DFT results

AlReO₂F₄ (P4/mmm, #123); r2SCAN+rVV10; unit cell volume: 103.4 Å³; number of formula units Z: 1
BaAl₄ (I4/mmm, #139); DFT (PBEsol); conventional cell volume: 230.2 Å³; number of formula units Z: 2